- SnPbCs4Se6 in Cm: PET-OMat-S (machine-learned potential) cell volume V 1047 Å³, number of atoms in the cell 24
- MoW2Ta in Imm2: DFT-r2SCAN cell volume V 130.1 Å³, number of formula units Z 2, volume per atom 16.26 Å³
- Ba2FeAgO6 in Fm-3m: DFT-r2SCAN (remark: not the ground state) cell volume V 524.9 Å³, number of formula units Z 4
- GaAg3Ca in I4mm: PBEsol+U cell volume V (10 atoms) 202.6 Å³
- SnGaInLa in Pmmm: PET-OMAD-S (machine-learned potential) cell volume V (4 atoms) 97.56 Å³
- ordered RuGa0.5Al0.5 in Fm-3m: DFT-r2SCAN cell volume V (16 atoms) 213.8 Å³, volume per atom 13.36 Å³
- TiNi austenite: mBEEF cell volume V 26.45 Å³, number of atoms in the cell 2
- Ga5As2Bi3 in I-4m2: DFT-r2SCAN cell volume V (Z = 2) 561.1 Å³
- O in P42/mnm: r2SCAN+rVV10 cell volume V (4 atoms) 63.19 Å³
- Cs4GaTaCl12 in R-3m: SevenNet-0 (machine-learned potential) cell volume V (hexagonal axes, Z = 3) 1908 Å³
- Al6Au2Ca2Si3 in I4mm: DFT-r2SCAN cell volume V (26 atoms) 491.4 Å³
- AcHO2 in P21: DFT-HSE06 cell volume V (Z = 2) 117.6 Å³
- Hf3Ca2O8 in C2/m: DFT-r2SCAN cell volume V 364.3 Å³, number of atoms in the cell 26, volume per atom 14.01 Å³
- Rb2BrF in P4/mmm: revPBE cell volume V 143.6 Å³, number of formula units Z 1, volume per atom 35.89 Å³
- AgCu7 in Cmmm: DFT-r2SCAN cell volume V (16 atoms) 195.5 Å³, volume per atom 12.22 Å³
- NpAgNaBr6 in P-31c: r2SCAN+rVV10 cell volume V 546.1 Å³, number of formula units Z 2
- GaAl2PAs2 in Cm: r2SCAN+rVV10 cell volume V (Z = 2) 262.2 Å³
- TaEu2K3O6 in C2/m: DFT-r2SCAN cell volume V 386.6 Å³, number of atoms in the cell 24
- AgYBaSe3 in Cmcm: r2SCAN+rVV10 cell volume V 640.3 Å³, number of atoms in the cell 24
- NbScRa2O6 in Fm-3m: DFT-r2SCAN cell volume V 579.2 Å³, number of atoms in the cell 40
- Au4Si in I-42m: PET-OMat-S (machine-learned potential) cell volume V 184.8 Å³, number of formula units Z 2
- MnZr6Te2 in P-62m: r2SCAN+rVV10 cell volume V (9 atoms) 192.7 Å³
- Be2Pd3Y in P6/mmm: DFT-r2SCAN cell volume V 89.10 Å³, number of atoms in the cell 6
- rhombohedral CsGeBr3: DFT-PBEsol cell volume V (hexagonal axes) 494.0 Å³, number of atoms in the cell 15
- NiP2O6 in C2/c: r2SCAN+U cell volume V (Z = 4) 399.2 Å³, volume per atom 11.09 Å³
- PdBaO3 in P63mc: DFT-r2SCAN cell volume V 150.9 Å³, number of formula units Z 2, volume per atom 15.09 Å³
- Al2PbGaPt12 in I4/mmm: DFT-r2SCAN cell volume V 493.5 Å³, number of atoms in the cell 32
- Sn3CuSr2 in Fmmm: DFT-r2SCAN cell volume V (48 atoms) 1425 Å³
- Ga3Co in P42/mnm: DFT-r2SCAN cell volume V (16 atoms) 245.1 Å³
- TiAlCsO4 in I-4: r2SCAN+rVV10 cell volume V 274.1 Å³, number of atoms in the cell 14
- MgNaH3 in R-3c: DFT-r2SCAN cell volume V (hexagonal axes, Z = 6) 330.9 Å³
- ordered GaP0.8Sb0.2 in Cm: DFT-HSE06 cell volume V (20 atoms) 437.6 Å³